Task: estimate the r²SCAN result for monoclinic IrSe₂F (space group C2/m) (at 300 kelvin).
Answer: frequency below which phonons contribute 50% of κ_L 55 cm^-1 and frequency below which phonons contribute 90% of κ_L 121 cm^-1

Q: What does r²SCAN give for HgAl2S4 (space group I-4) (at 300 K)?
A: The frequency below which phonons contribute 50% of κ_L is 29 cm^-1 and the frequency below which phonons contribute 90% of κ_L is 131 cm^-1.